NaTlGa2Te4 [P4/mcc, #124], temperature: 600, bands: hse06, doping: 21 | Boltzmann transport with scattering in proportion to the density of states (r2SCAN's bands fitted to HSE06's, with spin-orbit coupling) | thermoelectric power for 10²¹ electrons/cm³ at 600 K assuming a relaxation time inversely proportional to the density of states: 13 μV/K | thermopower at 600 K for hole doping of 10²¹ cm⁻³ in the DOS scattering model: 60 μV/K